First-principles data

According to PBEsol+DMFT, tetragonal W2MnPtNi2 [P4mm, tetragonal] has a largest paramagnetic-state d-shell local moment at long times of 2.663 μ_B and a largest instantaneous d-shell magnetic moment of 3.094 μ_B.
According to PBEsol+DMFT, N substituting for C (next to 2 Cr, 3 Ta and 1 Ti) in Ti2CrTa3C6 [P-1] (1 in 12) has a largest paramagnetic-state d-shell local moment at long times of 1.310 μ_B and a largest instantaneous d-shell magnetic moment of 2.249 μ_B.
According to PBEsol+DMFT, tetragonal Fe3Co4Ga [P4/mmm, tetragonal] has a largest paramagnetic-state d-shell local moment at long times of 2.453 μ_B and a largest instantaneous d-shell magnetic moment of 2.704 μ_B.
According to PBEsol+DMFT, L12 Fe3Ge has a largest paramagnetic-state d-shell local moment at long times of 1.745 μ_B and a largest instantaneous d-shell magnetic moment of 2.308 μ_B.
At the PBEsol+DMFT level, a thin (111)-oriented layer of Ti3Te (thickness of about 7 Å, with substitution of the outermost Ti by Zr) shows a largest paramagnetic-state d-shell local moment at long times of 0.294 μ_B and a largest instantaneous d-shell magnetic moment of 1.638 μ_B.
At the PBEsol+DMFT level, tetragonal Hf2MnCdC [P4/mmm, tetragonal] shows a largest paramagnetic-state d-shell local moment at long times of 0.564 μ_B, a largest instantaneous d-shell magnetic moment of 2.034 μ_B and a mass enhancement factor of 1.414.
According to PBEsol+DMFT, cubic Fe2Pt [Fd-3m, cubic] has a largest paramagnetic-state d-shell local moment at long times of 2.163 μ_B and a largest instantaneous d-shell magnetic moment of 2.554 μ_B.
At the PBEsol+DMFT level, the tetragonal ScFeAl2 (110) surface [P4/mmm, tetragonal] (thickness t = 4.1 Å) shows a largest paramagnetic-state d-shell local moment at long times of 1.999 μ_B and a largest instantaneous d-shell magnetic moment of 2.368 μ_B.
At the PBEsol+DMFT level, the rhombohedral NiCu3 (11-20) surface [R-3m, rhombohedral] (thickness t = 3.7 Å) shows a largest paramagnetic-state d-shell local moment at long times of 0.623 μ_B, a largest instantaneous d-shell magnetic moment of 1.020 μ_B and a mass enhancement factor of 2.282.
According to PBEsol+DMFT, 1T-titanium diselenide has a largest paramagnetic-state d-shell local moment at long times of 0.053 μ_B, a largest instantaneous d-shell magnetic moment of 1.470 μ_B and a mass enhancement factor of 1.096.
At the PBEsol+DMFT level, tetragonal NiFe2ZnN [P4/mmm, tetragonal] shows a largest paramagnetic-state d-shell local moment at long times of 1.682 μ_B, a largest instantaneous d-shell magnetic moment of 2.258 μ_B and a mass enhancement factor of 4.033.
According to PBEsol+DMFT, tetragonal chromium nitride [I4/mmm, tetragonal] (uniaxial strain ∥ [100]: -3%, transverse dimensions constant) has a largest paramagnetic-state d-shell local moment at long times of 2.602 μ_B and a largest instantaneous d-shell magnetic moment of 2.870 μ_B.